Computed values

Pt3CuB in R-3m was studied in r²SCAN, where its interband contribution to ε2 at 0.5 eV equals 54, its interband contribution to ε2 at 0.75 eV equals 53, its interband contribution to ε2 at 1 eV equals 34, its interband contribution to ε2 at 1.25 eV equals 30, its interband contribution to ε2 at 1.5 eV equals 29 and its interband contribution to ε2 at 2 eV equals 16. Sn on In's site in InBr3 in R-3 was studied in r2SCAN+rVV10 with HSE06 band edges, where its (+/0) CTL above the VBM equals 2.14 eV, its (+/0) CTL below the CBM equals 1.67 eV, its (0/-) CTL above the VBM equals 2.46 eV and its (0/-) CTL below the CBM equals 1.34 eV.